MACE-MPA-0 (machine-learned potential) run on MnPd4Ag (P-1, #2) finished: volume of the conventional unit cell (6 atoms) = 94.64 Å³